Calculated properties

Q: What does PBE give for SnSiGeAs₄ (P2)?
A: The unit cell volume (14 atoms) is 349.9 Å³ and the volume per atom is 24.99 Å³.

Task: estimate the PET-MAD-S 1.6 (machine-learned potential) result for zinc-blende SnC (F-43m).
Answer: unit cell volume (Z = 4) 128.8 Å³

Task: estimate the r2SCAN result for Ba₂Mn₂P₂N (C2/m).
Answer: unit cell volume (Z = 2) 298.6 Å³

Q: What does PBEsol give for Nb₅C₂N₃ (R3̄m)?
A: The unit cell volume (hexagonal axes) is 321.9 Å³ and the number of atoms in the cell is 30.

Q: What does r2SCAN give for GaAlSiS₄ (I222)?
A: The unit cell volume (14 atoms) is 333.9 Å³.

Task: estimate the r2SCAN result for chalcopyrite CuAlS₂.
Answer: unit cell volume 293.2 Å³, number of formula units Z 4 and volume per atom 18.33 Å³

Task: estimate the r2SCAN result for SrPbBi2 (P4/mmm).
Answer: unit cell volume (4 atoms) 129.0 Å³

Task: estimate the r2SCAN result for Y2CoPdC (C2/m).
Answer: unit cell volume (Z = 2) 176.2 Å³

Task: estimate the PBE result for GaPO4 (I-4).
Answer: unit cell volume (12 atoms) 185.8 Å³ and volume per atom 15.49 Å³

Task: estimate the r²SCAN+D3(BJ) result for Ti₄N₃ (I4/mmm).
Answer: unit cell volume (14 atoms) 148.4 Å³

Q: What does r2SCAN give for Ti₂B₂O₇ (C2/c)?
A: The unit cell volume (44 atoms) is 385.9 Å³.

Q: What does PBEsol give for PaSc₃ (P6̄m2)?
A: The unit cell volume is 93.12 Å³ and the number of atoms in the cell is 4.

Q: What does Stillinger-Weber (force field) give for Cd4Zn2S3Te3 (Cm)?
A: The unit cell volume is 649.1 Å³, the number of atoms in the cell is 24 and the volume per atom is 27.05 Å³.

Task: estimate the PBE result for SnGe₃Se₂Te₂ (C2/m).
Answer: unit cell volume 423.9 Å³ and number of formula units Z 2

Task: estimate the r2SCAN result for NaB₂F₇ (C2/c).
Answer: unit cell volume (40 atoms) 586.0 Å³

Q: What does r2SCAN give for Nb₂WMoC₄ (Cm)?
A: The unit cell volume is 175.5 Å³, the number of formula units Z is 2 and the volume per atom is 10.97 Å³.

Q: What does LDA give for InGa2AlP4 (C2/m)?
A: The unit cell volume is 275.8 Å³ and the number of atoms in the cell is 16.

Task: estimate the PBE0 result for KLa₂NbO₆ (C2/m).
Answer: unit cell volume (Z = 4) 630.0 Å³ and volume per atom 15.75 Å³

Q: What does r2SCAN give for Ca₂NF (Fd3̄m)?
A: The unit cell volume (Z = 16) is 979.2 Å³.

Task: estimate the HSEsol result for ZnBe₂O₃ (I4̄m2).
Answer: unit cell volume (12 atoms) 97.44 Å³

Q: What does PBEsol give for CrFeBi₂ (P3̄m1)?
A: The unit cell volume is 81.00 Å³ and the number of atoms in the cell is 4.

Q: What does PET-MAD-S 1.6 (machine-learned potential) give for Hf4AlN3 (P63/mmc)?
A: The unit cell volume is 217.7 Å³ and the number of formula units Z is 2.

Task: estimate the PBEsol result for NaBeP (P6₃/mmc).
Answer: unit cell volume (Z = 2) 101.3 Å³ and volume per atom 16.88 Å³

Q: What does PET-OMat-S (machine-learned potential) give for Hf2ZrCN2 (P3m1)?
A: The unit cell volume (6 atoms) is 72.94 Å³ and the volume per atom is 12.16 Å³.

Q: What does HSE06 give for Mg₃Au₂Cu (Cmmm)?
A: The unit cell volume is 205.3 Å³ and the number of formula units Z is 2.

Q: What does r2SCAN give for TaCo6Al5 (Cmmm)?
A: The unit cell volume (Z = 2) is 288.0 Å³.

Task: estimate the r2SCAN result for Hf₂MnIn (P4/mmm).
Answer: unit cell volume (Z = 1) 74.04 Å³

Q: What does PBE+D3 give for Pb₂O₃ (P2₁/c)?
A: The unit cell volume is 315.4 Å³ and the number of atoms in the cell is 20.

Q: What does PBEsol give for Hg₂SeTe (P2)?
A: The unit cell volume (12 atoms) is 331.2 Å³.

Q: What does PBE give for Cs₃Rb₂Au₅ (C2/m)?
A: The unit cell volume is 2406 Å³ and the number of atoms in the cell is 40.

Task: estimate the PBEsol result for Ti3NbCN2 (Imm2).
Answer: unit cell volume 156.4 Å³ and number of formula units Z 2

Q: What does r2SCAN give for Ba₅SrO₆ (C2/m)?
A: The unit cell volume is 494.1 Å³ and the number of formula units Z is 2.